Calculated properties

## CaGaSiH (No. 156)
PBEsol results
entropy at 298.15 K: 94.00 J/(mol K)